First-principles data

Compound  Space group  Theory  Result
AlTa8Hf  C2/m, No. 12  DFT-r2SCAN  conventional cell volume (Z = 2) 363.4 Å³
Ag5SbTe4  C2/m, No. 12  SOGGA  unit cell volume 481.9 Å³; number of atoms in the cell 20
MgCaRb2Sb2  P-4m2, No. 115  SOGGA  unit cell volume 216.1 Å³; number of formula units Z 1; volume per atom 36.02 Å³
Sb  P6_3/mmc, No. 194  SevenNet-0 (machine-learned potential)  volume of the conventional unit cell 55.11 Å³; number of atoms in the cell 2